scheelite-type CaMoO₄, Mo_Ca defect by r2SCAN with HSE06 band edges (remark: further charges may be stable) -> zero-phonon line for hole capture in charge state +1 2.79 eV, structural relaxation energy after a defect of charge +1 captures a hole 0.99 eV, ⟨ħω⟩ (h⁺ capture, initial q = +1) 60 meV, ΔEb (classical, nonradiative hole capture, q = +1) 0.82 eV, PL band maximum ħω_max for radiative capture of a VBM hole in charge state +1 1.80 eV, PL FWHM (300 K, hole capture, initial charge +1) 0.63 eV
V₄W₃Ru₂ (P3̄m1, #164) by DFT-r2SCAN -> N(EF) 0.59 per eV per atom
Ba₃AgAl (P2₁/m, #11) by DFT-r2SCAN -> atomic volume 42.0 Å³/atom
BaPt(AsO4)2 (C2/m) by DFT-r2SCAN -> atomic volume 14.5 Å³/atom
CrVS₄ (P6̄m2, #187) by r2SCAN+rVV10 -> shear modulus 29.5 GPa, Young's modulus E 72.7 GPa, Poisson's coefficient ν 0.23, density 3.68 g cm⁻³, bulk modulus of elasticity 35.0 GPa, universal elastic anisotropy index 5.2
Sr₂Mg(BO₃)₂ (C2/m, #12), mobile electrons by HSE06+SOC -> 900 K Seebeck coefficient when doped to 1e+18 carriers per cubic centimeter -581 μV/K, 900 K Seebeck coefficient when doped to 1e+19 carriers per cubic centimeter -384 μV/K, 900 K Seebeck coefficient when doped to 1e+20 carriers per cubic centimeter -200 μV/K, 900 K Seebeck coefficient when doped to 1e+21 carriers per cubic centimeter -92 μV/K
sinoite (Si₂ON₂), Ru_Si defect, in the growth limit that most favours this defect by r2SCAN with HSE06 band edges -> formation energy at the VBM for charge state +2 3.44 eV, formation energy at the VBM for charge state +1 3.66 eV, formation energy at the VBM for charge state 0 5.42 eV, formation energy at the VBM for charge state -1 9.18 eV, formation energy at the VBM for charge state -2 14.27 eV, formation energy at the VBM for charge state -3 19.44 eV
Ag2CdGeTeSe3 (Cm), Se vacancy, site 4b at 0.36 0.27 0.25, in the growth that favours it most by r2SCAN+rVV10 with HSE06 band edges -> formation energy at the VBM for charge state 0 1.55 eV